DFT results

We ran HSE06 on monoclinic Cu2CdSnTeSe3 [Cm, #8] and found that its cell volume V is 419.2 Å³ and its number of atoms in the cell is 16.
We ran PET-OMat-S (machine-learned potential) on monoclinic Cs2ZnSnTe3Se [Cm, #8] and found that its cell volume V is 625.3 Å³ and its number of atoms in the cell is 16.
We ran r2SCAN on cubic V4Co3Ru [Im-3m, #229] and found that its cell volume V is 198.9 Å³, its number of atoms in the cell is 16 and its volume per atom is 12.43 Å³.
When rhombohedral FeCo5Pd [R3m, #160] is calculated with EAM (force field), the cell volume V (hexagonal axes) is 249.1 Å³, the number of formula units Z is 3 and the volume per atom is 11.86 Å³.
We ran r2SCAN+rVV10 on rhombohedral Sn2AsTe [R3m, #160] and found that its cell volume V (hexagonal axes, 24 atoms) is 681.4 Å³.
When tetragonal HfV2N [P4/nmm, #129] is calculated with PBEsol, the cell volume V is 100.0 Å³, the number of formula units Z is 2 and the volume per atom is 12.51 Å³.
We ran r2SCAN on orthorhombic CaLaCuSe2S [Cmcm, #63] and found that its cell volume V (24 atoms) is 576.0 Å³ and its volume per atom is 24.00 Å³.
We ran PBE on rhombohedral Ga2NP [R3m, #160] and found that its cell volume V (hexagonal axes) is 193.8 Å³ and its number of atoms in the cell is 12.
When rhombohedral CoAgSn6 [R-3, #148] is calculated with optPBE-vdW, the cell volume V (hexagonal axes) is 609.5 Å³, the number of atoms in the cell is 24 and the volume per atom is 25.40 Å³.
When rhombohedral rubidium germanium iodide [R3m, #160] is calculated with r2SCAN, the cell volume V (hexagonal axes, 15 atoms) is 650.3 Å³.
We ran PBEsol on orthorhombic MoPd [Pmma, #51] and found that its cell volume V is 58.74 Å³ and its number of atoms in the cell is 4.
When cubic Ba3Ca [Fm-3m, #225] is calculated with PBEsol, the cell volume V is 848.1 Å³ and the number of formula units Z is 4.
We ran r2SCAN+U+rVV10 on orthorhombic Cu2GeO3 [Pmmn, #59] and found that its cell volume V (Z = 2) is 134.5 Å³ and its volume per atom is 11.21 Å³.
When cubic Ca4Rh7Bi6 [Im-3m, #229] is calculated with r2SCAN, the cell volume V is 716.4 Å³ and the number of formula units Z is 2.
We ran PBEsol on HfTiTa2Si8 [Cm] and found that its cell volume V is 356.4 Å³, its number of atoms in the cell is 24 and its volume per atom is 14.85 Å³.
We ran r2SCAN+rVV10 on orthorhombic K2TiGeSe4 [Fddd, #70] and found that its cell volume V is 2011 Å³, its number of formula units Z is 8 and its volume per atom is 31.42 Å³.
We ran PBEsol on hexagonal zirconium digermanide (ZrGe2) [P6_222, #180] and found that its cell volume V is 159.0 Å³ and its number of atoms in the cell is 9.
When rhombohedral TaV2MoO6 [R3, #146] is calculated with PBE, the cell volume V (hexagonal axes) is 317.3 Å³ and the number of atoms in the cell is 30.
When ScInN2 [R-3m] is calculated with LDA, the cell volume V (hexagonal axes) is 276.4 Å³ and the number of formula units Z is 6.
We ran r2SCAN on SrCdF4 [Cmc21] and found that its cell volume V is 378.7 Å³ and its number of formula units Z is 4.
We ran MACE-MPA-0 (machine-learned potential) on Sc2InGaO6 [P-6m2] and found that its cell volume V is 124.1 Å³, its number of atoms in the cell is 10 and its volume per atom is 12.41 Å³.
When rhombohedral Ta2W3Ru2 [R-3m, #166] is calculated with HISS, the cell volume V (hexagonal axes) is 328.2 Å³ and the number of formula units Z is 3.
We ran r2SCAN on CsTmMo2O8 [P-3m1] and found that its cell volume V is 251.0 Å³ and its number of atoms in the cell is 12.
When monoclinic Pb4SeTe3 [C2/m, #12] is calculated with r2SCAN, the cell volume V is 535.0 Å³ and the number of formula units Z is 2.
When WSnS2Se2 [P-3m1] is calculated with r2SCAN+rVV10, the cell volume V (Z = 1) is 131.7 Å³ and the volume per atom is 21.95 Å³.
When Mg5Hg3S8 [P3m1] is calculated with r2SCAN, the cell volume V is 382.9 Å³ and the number of formula units Z is 1.
We ran r2SCAN on monoclinic lanthana (La2O3) [P2_1/m, #11] and found that its cell volume V (Z = 10) is 989.5 Å³.
We ran r2SCAN on trigonal ScAlN2 [P3m1, #156] and found that its cell volume V is 49.39 Å³ and its number of formula units Z is 1.
When orthorhombic LaCo2Ni3 [Pmma, #51] is calculated with r2SCAN, the cell volume V is 172.6 Å³, the number of atoms in the cell is 12 and the volume per atom is 14.38 Å³.
We ran PBEsol on orthorhombic YScInN3 [Imm2, #44] and found that its cell volume V (12 atoms) is 152.6 Å³.
When triclinic Rb13Fe4O17 [P1, #1] is calculated with r2SCAN+U, the cell volume V is 696.3 Å³ and the number of atoms in the cell is 34.
When orthorhombic Ni2TaCo6Al3 [Pmm2, #25] is calculated with MACE-MPA-0 (machine-learned potential), the cell volume V is 143.8 Å³ and the number of formula units Z is 1.